| Crystal | Symmetry | Theory | Result |
|---|---|---|---|
| CrRu3 | P63/mmc | DFT-r2SCAN | total magnetic moment 0.8 μB per formula unit |
| Pt2Sn3 | P63/mmc, #194 | DFT-r2SCAN | total spin moment per formula unit 0.00 μB |